Calculated properties

At the DFT-PBEsol level, AgAu3Br3I (No. 8) (remark: doubtful) shows a harmonic average of the effective mass of holes over crystal directions of 1.338 m0.
According to DFT-r2SCAN, Y2MnS4 (No. 227) has a formation energy from the elements of -2.02 eV atom⁻¹.
At the MACE-MPA-0 (machine-learned potential) level, MgMo2Ni2Rh (No. 107) shows a bulk elastic modulus of 149 GPa.
According to DFT-r2SCAN, ReRu2 (No. 194) has a V/N of 13.9 Å^3/atom.
According to DFT-r2SCAN, BaNb2O4 (No. 57) has a hole–LO-phonon Fröhlich coupling αh of 0.764, a hole polaron binding energy of 27 meV, a polaron-renormalised hole mass of 0.64 m0 and a mean longitudinal optical phonon energy of 35 meV.
According to r²SCAN with HSE06 band edges, C on the N site in ScWN3 (No. 11) (Wyckoff 2e, x = 0.63, y = 0.25, z = 0.11) (remark: further charges may be stable) has a number of unpaired electrons per defect of charge +3 of 0.00, a number of unpaired electrons per defect of charge +2 of 1, a number of unpaired electrons per defect of charge 0 of 1 and a number of unpaired electrons per defect of charge -1 of 0.00.
At the SOGGA level, AuAlTe2 (No. 122) shows a stiffness matrix element C33 of 74.06 GPa, a stiffness matrix element C44 of 26.35 GPa, a Hill-averaged Poisson ratio of 0.351, a longitudinal wave speed cL in a polycrystal of 3.532 km/s, a polycrystalline transverse sound velocity of 1.690 km/s and a θD from the mean sound velocity of 183.9 K.
At the DD-RSH-CAM level, an O vacancy in Ca3Al2O6 (No. 139) (at (x, y, z) = (0, 0.5, 0.08), Wyckoff 8g) shows an E(+2/+1) - E_VBM of 4.16 eV, an E_CBM - E(+2/+1) of 1.72 eV, an E(+1/0) - E_VBM of 4.29 eV, an E_CBM - E(+1/0) of 1.60 eV, an E(0/-1) - E_VBM of 4.80 eV and an E_CBM - E(0/-1) of 1.08 eV.
At the r²SCAN+U level, CdVF6 (No. 2) shows a Weiss constant θ of 1.6 K.
According to r²SCAN+U shifted to the HSE06 gap, FeMoSbO6 (No. 102) has a calculated offset of the absorption onset above the band gap of 0.67 eV, a photon energy hν at the 10 per micron onset of direct absorption of 2.38 eV, an absorption coefficient at 589 nm from direct transitions of 2.2 per μm and an ideal solar cell efficiency for a 0.5 μm thick absorber with direct absorption only of 18.9 %.
According to DFT-r2SCAN, Ti3Rh2Cu (No. 65) has a real part of the dielectric constant at a wavelength of 633 nm of -0.67 and an imaginary part of the relative permittivity at 633 nm of 11.
At the r²SCAN+rVV10 level, monolayer h-BN on Hf(10-10) shows a rigid work of separation of 1.244 J m⁻², an interfacial spacing of 2.406 Å, a work function Φ of the contact of 3.985 eV and a vacuum level shift on adding the 2D layer of -0.810 eV.
At the AM05 level, CsRbPdH2 (R3m) shows a calculated smallest direct gap of 2.394 eV.
According to r²SCAN with HSE06 band edges, a native O interstitial in Rb4ThMo4O16 (No. 15) (remark: further charges may be stable) has a number of unpaired electrons per defect of charge +2 of 0.00, a number of unpaired electrons per defect of charge +1 of 1, a number of unpaired electrons per defect of charge 0 of 0.00 and a number of unpaired electrons per defect of charge -2 of 0.00.
According to DFT-r2SCAN, Ba3LaRhO6 (R-3c) has a dimensionless Fröhlich coupling strength for electrons of 3.72, an electron polaron binding energy of 182 meV, a polaron-renormalized electron effective mass of 4.6 m0, a hole–LO-phonon Fröhlich coupling αh of 5.35, a hole polaron binding energy of 269 meV and a mean longitudinal optical phonon energy of 47 meV.
At the DFT-PBEsol level, MnCr2SnSe6 (No. 146) shows a formation energy from the elements of -0.38 eV atom⁻¹.
At the r²SCAN+rVV10 level, non-crystalline Te50Ge31S19 (remark: a learned potential made the glass) shows a material density of 4.815 g/cm³, an E of 20.689 GPa, an average number of nearest neighbors per atom of 2.670, an average bond length d_avg of 2.546 Å and a ΔEf of -0.033 eV atom⁻¹.
At the DFT-HSE06 level, Sb substituting for Ge at the NiGe(001)/Ge(001) interface (2D concentration of 1.03×10¹⁴ atoms per cm²) (remark: the Fermi level reaches a band edge; a coarse k-mesh; an idealized interface; the same calculation in r2SCAN failed its lab check) shows an electron barrier change due to interface doping, ΦBn(doped) − ΦBn(clean) of -0.02 eV.
According to PBEsol+SOC, Heusler TaCo2Al (uniaxial ε_[110] = -2.25%, ε⊥ = 0) has a net magnetization of 0.47 Bohr magnetons per atom. In experiments on unstrained TaCo2Al (L2_1, Fm-3m), the saturation moment per atom is 0.375 μB.
According to WC, Mg2Si2P3Bi (No. 5) has a calculated smallest direct gap of 0.759 eV.
At the DFT-r2SCAN level, LaNiCuSi2 (No. 119) shows a position of the reflectivity dip of 520 nm and a reflectance at the dip of 41 %.
According to r²SCAN+rVV10 with HSE06 band edges, Tb on the Cd site in ordered Mg0.5Cd0.5Te (No. 26) (remark: 4f levels left out) has an E(+1/-1) - E_VBM of 2.17 eV and an E_CBM - E(+1/-1) of 0.24 eV.
At the DFT (LDA) level, LaGaAl3 (I4mm) shows a V/N of 19.7 Å^3/atom.
According to r²SCAN + spin-orbit coupling, holes in YWN3 (Ama2) has a S at carrier concentration 1e+18 cm⁻³ and T = 300 K of 673 μV/K, a S at carrier concentration 1e+19 cm⁻³ and T = 300 K of 475 μV/K, a S at carrier concentration 1e+20 cm⁻³ and T = 300 K of 283 μV/K and a S at carrier concentration 1e+21 cm⁻³ and T = 300 K of 118 μV/K.